Computed values

| crystal | functional | remark | harmonic lattice specific heat C_V at 500 K [J/g·K] | harmonic lattice specific heat C_V at 600 K [J/g·K] |
|---|---|---|---|---|
| 42.1SiO2-40.9CaO-17Al2O3 glass (mol%) | r2SCAN+rVV10 | a learned potential made the glass | 0.930 | 0.977 |
| SiO0.762N0.825 glass | r2SCAN+rVV10 | a learned potential made the glass | 0.961 | 1.03 |